DFT results

Within GGA-PBEsol, In3Ga2AlN6 (P3m1, trigonal) is found to have a unit cell volume (12 atoms) of 158.4 Å³.